{"formula": "Tb-Fe-Al compound TbFe2Al", "sg": "P-3m1", "xc": "r²SCAN", "cell volume V [Å³]": 404.4, "number of atoms in the cell": 24}
{"formula": "CsRb2OCl", "sg": "I4/mcm", "xc": "HSE06", "unit cell volume (Z = 4) [Å³]": 662.8}